Calculated properties

r2SCAN+rVV10 run on AlAgGeSe4 (I-4) finished: heat capacity at constant volume (50 K) = 63.7 J/(mol K), heat capacity at constant volume (100 K) = 111.3 J/(mol K), heat capacity at constant volume (200 K) = 149.8 J/(mol K), heat capacity at constant volume (298 K) = 162.4 J/(mol K), heat capacity at constant volume (600 K) = 171.5 J/(mol K), heat capacity at constant volume (1000 K) = 173.6 J/(mol K)
r2SCAN run on W3VTa4 (Pmmm) finished: energy above the convex hull = 33 meV atom⁻¹, cohesive energy per atom = 7.63 eV/atom, D(EF) = 0.76 per eV per atom, Sommerfeld constant without mass enhancement = 14.40 mJ/(mol K²), volumetric mass density = 16.5 g/cm³, ΔEf with SOC = -0.082 eV/atom
r2SCAN run on MoErO4F (P2_1/c) finished: S_vib at 50 K = 11.9 J/(mol K), S_vib at 100 K = 42.0 J/(mol K), S_vib at 200 K = 102.9 J/(mol K), S_vib at 298 K = 151.2 J/(mol K), S_vib at 600 K = 255.5 J/(mol K), S_vib at 1000 K = 339.5 J/(mol K)
r2SCAN+U run on CrAlGeO6 (P4_2nm) finished: S_vib at 50 K = 2.7 J/(mol K), S_vib at 100 K = 16.2 J/(mol K), S_vib at 200 K = 64.8 J/(mol K), S_vib at 298 K = 117.9 J/(mol K), S_vib at 600 K = 244.8 J/(mol K), S_vib at 1000 K = 351.9 J/(mol K)
PBEsol+DMFT run on Ga2Ti4VTa (I4/mmm), +1% (001) biaxial strain finished: electronic specific-heat coefficient γ = 66.632 mJ/(mol K²)
r2SCAN+U run on CoCsF3 (C2/m) finished: S_vib at 50 K = 19.0 J/(mol K), S_vib at 100 K = 53.0 J/(mol K), S_vib at 200 K = 112.5 J/(mol K), S_vib at 298 K = 155.0 J/(mol K), S_vib at 600 K = 237.5 J/(mol K), S_vib at 1000 K = 300.5 J/(mol K)
r2SCAN run on InTa3C (Cmcm) finished: energy above the convex hull = 115 meV atom⁻¹, cohesive energy per atom = 7.08 eV/atom, D(EF) = 0.40 per eV per atom, Sommerfeld constant without mass enhancement = 4.70 mJ/(mol K²), volumetric mass density = 13.87 g/cm³, ΔEf with SOC = -0.323 eV/atom
r2SCAN+rVV10 run on Ga3Y8Te4Se (R-3m) finished: energy above the convex hull = 37 meV atom⁻¹, cohesive energy per atom = 4.88 eV/atom, D(EF) = 0.43 per eV per atom, Sommerfeld constant without mass enhancement = 16.3 mJ/(mol K²), volumetric mass density = 5.76 g/cm³, ΔEf with SOC = -1.341 eV/atom
r2SCAN run on ScMnCo2C (P4/mmm) finished: energy above the convex hull = 208 meV atom⁻¹, cohesive energy per atom = 5.00 eV/atom, D(EF) = 0.38 per eV per atom, Sommerfeld constant without mass enhancement = 4.45 mJ/(mol K²), volumetric mass density = 6.51 g/cm³
r2SCAN run on NiGa5 alloyed with Co at 1 of 4 Ni positions and In at 6 of 20 Ga positions finished: volume change on formation from the elements = -10.0 %, energy of formation ΔEf = -0.0934 eV/atom, energy relative to competing phases = 0.073 eV/atom
self-consistent phonons (a learned potential corrected by r2SCAN, on DFT's structure as the potential relaxed it when warm) run on B1 yttrium nitride (YN) finished: SCPH vibrational entropy S_vib at 600 K (r2SCAN-corrected potential) = 73.0 J/(mol K), vibrational free energy F_vib at T = 600 K (SCPH, r²SCAN-corrected ML potential) = -65.5 meV atom⁻¹, V(600 K) from SCPH with an ML potential corrected to r²SCAN = 14.91 Å^3/atom, degree of anharmonicity at 600 K (SCPH, machine-learned potential corrected to r2SCAN) = 0.23
PET-OMAD-S (machine-learned potential) run on half-Heusler BiPdSc finished: softest optical mode frequency at q = 0 (negative if unstable) = 149.2 cm-1, mean coefficient of linear thermal expansion at T = 300 K = 11.54 ×10⁻⁶ K⁻¹, Grüneisen coefficient at a temperature of 300 K = 1.772, heat capacity Cp at 300 K = 72.99 J/(mol K), standard entropy at 298.15 K = 112.80 J/(mol K)